Calculated properties

r2SCAN gives Ta₂Co₂Pd [P4/mbm] a tantalum electric field gradient (V_zz) of 14.4 ×10²¹ V/m², a Ta-site field-gradient asymmetry parameter of 0.44, an absolute value of eQV_zz/h at the tantalum nucleus of 1102 MHz, a highest ν_NQR(Ta) of 231 MHz, a cobalt electric field gradient (V_zz) of 8.01 ×10²¹ V/m² and a Co-site field-gradient asymmetry parameter of 0.05.

r2SCAN gives Al₂WO₆ [P4₂/mnm] an aluminum electric field gradient (V_zz) of 0.29 ×10²¹ V/m², an Al-site field-gradient asymmetry parameter of 0.64, an absolute value of eQV_zz/h at the aluminum nucleus of 1.04 MHz, a highest ν_NQR(Al) of 0.292 MHz, a tungsten electric field gradient (V_zz) of -12.4 ×10²¹ V/m² and a W-site field-gradient asymmetry parameter of 0.75.

r2SCAN+rVV10 gives NiCoP₂S₆ [C2] a nickel electric field gradient (V_zz) of -0.44 ×10²¹ V/m², a Ni-site field-gradient asymmetry parameter of 0.64, an absolute value of eQV_zz/h at the nickel nucleus of 1.73 MHz, a highest ν_NQR(Ni) of 0.920 MHz, a cobalt electric field gradient (V_zz) of 11.2 ×10²¹ V/m² and a Co-site field-gradient asymmetry parameter of 0.04.

r2SCAN+U gives LiAgUCl₆ [P3̄1c] a lithium electric field gradient (V_zz) of -0.015 ×10²¹ V/m², a Li-site field-gradient asymmetry parameter of 0.00, an absolute value of eQV_zz/h at the lithium nucleus of 0.015 MHz, a highest ν_NQR(Li) of 0.007 MHz, a silver electric field gradient (V_zz) of -0.28 ×10²¹ V/m² and an Ag-site field-gradient asymmetry parameter of 0.00.

r2SCAN predicts that BaZnAl [P6̄m2] has a barium electric field gradient (V_zz) of -10.7 ×10²¹ V/m², a Ba-site field-gradient asymmetry parameter of 0.00, an absolute value of eQV_zz/h at the barium nucleus of 60.9 MHz, a highest ν_NQR(Ba) of 30.4 MHz, a zinc electric field gradient (V_zz) of 4.41 ×10²¹ V/m² and a Zn-site field-gradient asymmetry parameter of 0.00.

r2SCAN+U predicts that CoAlIrO6 [P-31c] has a cobalt electric field gradient (V_zz) of 8.23 ×10²¹ V/m², an absolute value of eQV_zz/h at the cobalt nucleus of 83.6 MHz, a highest ν_NQR(Co) of 17.2 MHz, an aluminum electric field gradient (V_zz) of -0.61 ×10²¹ V/m² and an Al-site field-gradient asymmetry parameter of 0.66.

r2SCAN+U predicts that NiAu₂GaO₆ [C2/c] has a nickel electric field gradient (V_zz) of 3.40 ×10²¹ V/m², an absolute value of eQV_zz/h at the nickel nucleus of 13.3 MHz, a highest ν_NQR(Ni) of 6.75 MHz, a gallium electric field gradient (V_zz) of 7.88 ×10²¹ V/m² and a Ga-site field-gradient asymmetry parameter of 0.56.

r2SCAN predicts that TiNb(PO₄)₃ [R3c] has a titanium electric field gradient (V_zz) of 0.50 ×10²¹ V/m², a Ti-site field-gradient asymmetry parameter of 0.00, an absolute value of eQV_zz/h at the titanium nucleus of 3.00 MHz, a highest ν_NQR(Ti) of 0.644 MHz, a niobium electric field gradient (V_zz) of 2.47 ×10²¹ V/m² and a Nb-site field-gradient asymmetry parameter of 0.00.

r2SCAN+rVV10 predicts that RbAg₃ZrS₄ [P4̄3m] has a rubidium electric field gradient (V_zz) of 0.00 ×10²¹ V/m², a silver electric field gradient (V_zz) of -3.88 ×10²¹ V/m², an Ag-site field-gradient asymmetry parameter of 0.00, a zirconium electric field gradient (V_zz) of 0.00 ×10²¹ V/m², a sulfur electric field gradient (V_zz) of -6.41 ×10²¹ V/m² and a S-site field-gradient asymmetry parameter of 0.00.

r2SCAN+rVV10 predicts that C6H12N4OS [P-1] has an oxygen electric field gradient (V_zz) of 18.8 ×10²¹ V/m², an O-site field-gradient asymmetry parameter of 0.66, an absolute value of eQV_zz/h at the oxygen nucleus of 11.7 MHz, a highest ν_NQR(O) of 3.27 MHz, a sulfur electric field gradient (V_zz) of 20.9 ×10²¹ V/m² and a S-site field-gradient asymmetry parameter of 0.48.

r2SCAN gives Pd₉In₂Sn [P4/mmm] an indium electric field gradient (V_zz) of 0.39 ×10²¹ V/m², an In-site field-gradient asymmetry parameter of 0.00, an absolute value of eQV_zz/h at the indium nucleus of 7.26 MHz, a highest ν_NQR(In) of 1.21 MHz, a tin electric field gradient (V_zz) of -0.69 ×10²¹ V/m² and a Sn-site field-gradient asymmetry parameter of 0.00.

r2SCAN predicts that Y4MgZn2Ga [R-3m] has a magnesium electric field gradient (V_zz) of -0.34 ×10²¹ V/m², a Mg-site field-gradient asymmetry parameter of 0.00, an absolute value of eQV_zz/h at the magnesium nucleus of 1.62 MHz, a highest ν_NQR(Mg) of 0.487 MHz, a zinc electric field gradient (V_zz) of 1.14 ×10²¹ V/m² and a Zn-site field-gradient asymmetry parameter of 0.00.

r2SCAN gives CdAlIO6 [P-31c] an iodine electric field gradient (V_zz) of 2.09 ×10²¹ V/m², an I-site field-gradient asymmetry parameter of 0.00, an absolute value of eQV_zz/h at the iodine nucleus of 34.9 MHz, a highest ν_NQR(I) of 10.5 MHz, an oxygen electric field gradient (V_zz) of 13.8 ×10²¹ V/m² and an O-site field-gradient asymmetry parameter of 0.48.

r2SCAN+rVV10 gives HfTeSe [C2/m] a selenium electric field gradient (V_zz) of 1.51 ×10²¹ V/m² and a Se-site field-gradient asymmetry parameter of 0.38.

r2SCAN+rVV10 gives Ca₂PbGeCl₈ [P2/m] a germanium electric field gradient (V_zz) of 1.27 ×10²¹ V/m², a Ge-site field-gradient asymmetry parameter of 0.54, an absolute value of eQV_zz/h at the germanium nucleus of 6.02 MHz and a highest ν_NQR(Ge) of 0.980 MHz.

r2SCAN gives BaCuGaGe₂ [I4̄m2] a germanium electric field gradient (V_zz) of -9.79 ×10²¹ V/m², a Ge-site field-gradient asymmetry parameter of 0.49, an absolute value of eQV_zz/h at the germanium nucleus of 46.4 MHz and a highest ν_NQR(Ge) of 7.58 MHz.